{"compound": "NbCo2Zn", "space_group": "Fm-3m, no. 225", "method": "DFT-PBEsol", "cell volume [Å³]": 199.4, "number of atoms in the cell": 16, "volume per atom [Å³]": 12.46}